Simulation summary

Crystal; Space group; Theory; Result; measured
Mg4In4Sn5; I4/m; r2SCAN meta-GGA; "E_hull 120 meV/atom; cohesive energy (E_coh) 2.52 eV per atom; total DOS at the Fermi energy 0.42 per eV per atom; band-structure Sommerfeld coefficient γ_band 13.0 mJ/(mol K²); mass density 5.96 g/cc; ΔHf (incl. SOC) 0.001 eV per atom"; -
TbAl; Pbcm; r2SCAN meta-GGA; "E_hull 0.0 meV/atom; total DOS at the Fermi energy 0.52 per eV per atom; band-structure Sommerfeld coefficient γ_band 2.44 mJ/(mol K²); mass density 6.59 g/cc"; density = 6.621 g/cm³ (X-ray density)
ordered Ta0.25Nb0.75W0.5Mo1.5; Immm; r2SCAN meta-GGA; "E_hull 51 meV/atom; cohesive energy (E_coh) 6.49 eV per atom; total DOS at the Fermi energy 0.45 per eV per atom; band-structure Sommerfeld coefficient γ_band 3.21 mJ/(mol K²); mass density 11.86 g/cc; ΔHf (incl. SOC) -0.076 eV per atom"; -
MnAu4; C2/m; r2SCAN meta-GGA; "E_hull 43 meV/atom; cohesive energy (E_coh) 3.54 eV per atom; total DOS at the Fermi energy 0.33 per eV per atom; band-structure Sommerfeld coefficient γ_band 3.85 mJ/(mol K²); mass density 16.17 g/cc; ΔHf (incl. SOC) -0.162 eV per atom"; MnAu4 (ordered tetragonal, I4/m): density = 16.7 g/cm³